Simulation summary

PBEsol+DMFT predicts that Co9Cu2Pd (space group Immm) has an electronic heat capacity coefficient γ of 361.9 mJ/(mol K²).